Calculated properties

A sheet of MoSn₂Ti₂Se₁₀ (C2, no. 5) (layer number N = 1) was studied in r2SCAN+rVV10, where its cleavage energy E_cl equals 0.32 J/m^2.

A sheet of C (R3̄m, no. 166) (5 ML) was studied in LDA, where its cleavage energy E_cl equals 0.10 J/m^2.

A sheet of α-TiNI (Pmmn) (1 layer) was studied in PBE+D3(BJ), where its cleavage energy E_cl equals 0.32 J/m^2.

Within PBE+D3(BJ), a sheet of PdTaNbS6 (Cm) (2 layers) is found to have a cleavage energy E_cl of 0.54 J/m^2.

Within LDA, a sheet of beta-GaS (P6₃/mmc, no. 194) (3 ML) is found to have a cleavage energy E_cl of 0.17 J/m^2.

A sheet of O1-CoO₂ (3 ML) was studied in vdW-DF-cx (remark: doubtful), where its cleavage energy E_cl equals 0.53 J/m^2.

A sheet of Ga₂TeSe (P3m1, no. 156) (4 ML) was studied in PBE+D3(BJ), where its cleavage energy E_cl equals 0.34 J/m^2.

Within r2SCAN+D3(BJ), a sheet of TiOBr (Pmmn) (2 layers) (remark: doubtful) is found to have a cleavage energy E_cl of 0.27 J/m^2.

Within RPBE+D3, a sheet of InTe (R3m, no. 160) (layer number N = 1) is found to have a cleavage energy E_cl of 0.24 J/m^2.

A sheet of MnPS₃ (C2/m, no. 12) (2 ML) was studied in rev-vdW-DF2 (remark: not the ground state), where its cleavage energy E_cl equals 0.29 J/m^2.

Within PET-OMat-S+D3(BJ) (machine-learned potential), a sheet of Bi₂Sb₄Te₉ (C2/m, no. 12) (2 ML) is found to have a cleavage energy E_cl of 0.40 J/m^2.

A sheet of RhTiCl₆ (C2, no. 5) (layer number N = 1) was studied in MACE-MPA-0+D3(BJ) (machine-learned potential), where its cleavage energy E_cl equals 0.31 J/m^2.

A sheet of PbSnI6 (R3) (2 layers) was studied in PBE+D3, where its cleavage energy E_cl equals 0.20 J/m^2.

A sheet of W₂S₃Se (Cm, no. 8) (layer number N = 1) was studied in rev-vdW-DF2, where its cleavage energy E_cl equals 0.43 J/m^2.

Within PBE+D3, a sheet of Sb₂Se₃ (Pnma, no. 62) (layer number N = 1) is found to have a cleavage energy E_cl of 0.43 J/m^2.

Within PBE+D3(BJ), a sheet of TiZrN₂I₂ (Pmm2, no. 25) (2 ML) is found to have a cleavage energy E_cl of 0.31 J/m^2.

A sheet of 2H-WSSe (P6₃mc, no. 186) (3 ML) was studied in r2SCAN+D3(BJ), where its cleavage energy E_cl equals 0.54 J/m^2.

Within r2SCAN+D3(BJ), a sheet of SnF₄ (I4/mmm, no. 139) (3 ML) is found to have a cleavage energy E_cl of 0.48 J/m^2.

A sheet of BiSbSe₃ (R3m, no. 160) (layer number N = 1) was studied in PBEsol+D3(BJ), where its cleavage energy E_cl equals 0.71 J/m^2.

A sheet of PdPtSTe (R3m) (2 layers) was studied in rev-vdW-DF2, where its cleavage energy E_cl equals 0.65 J/m^2.

Within MACE-MPA-0+D3(BJ) (machine-learned potential), a sheet of PbMgO₂ (P4mm, no. 99) (2 ML) is found to have a cleavage energy E_cl of 0.44 J/m^2.

Within PBE+D3(BJ), a sheet of MoSeTe (P3̄m1, no. 164) (3 ML) is found to have a cleavage energy E_cl of 0.60 J/m^2.

Within PBE+D3(BJ), a sheet of LaBiO2I2 (P4mm) (3 layers) is found to have a cleavage energy E_cl of 0.34 J/m^2.

A sheet of ScSbSe2Te (R3m) (2 layers) was studied in PBE+D3(BJ), where its cleavage energy E_cl equals 0.73 J/m^2.